DFT results

ScZrCu4Ga2 [P-6m2] / r2SCAN / unit cell volume (Z = 1): 121.0 Å³
LaCuS2 [R-3m] / r2SCAN / unit cell volume (hexagonal axes, 12 atoms): 354.2 Å³
KZnAs [P-6m2, #187] / PBEsol / unit cell volume: 78.07 Å³ / number of atoms in the cell: 3 / volume per atom: 26.02 Å³
La4Cd3Ga [R-3m] / HSEsol+SOC / unit cell volume (hexagonal axes, 24 atoms): 687.1 Å³
Ir2ZnGe [Fm-3m] / SOGGA / unit cell volume: 217.1 Å³ / number of formula units Z: 4
CaCdNH [P63mc, #186] / SevenNet-0 (machine-learned potential) / unit cell volume (Z = 2): 124.9 Å³
Rh3Al5 [Cmm2, #35] / SOGGA / unit cell volume: 223.7 Å³ / number of formula units Z: 2
BaBe(OH)4 [P4bm, #100] / r²SCAN+rVV10 / unit cell volume: 192.4 Å³ / number of atoms in the cell: 20 / volume per atom: 9.620 Å³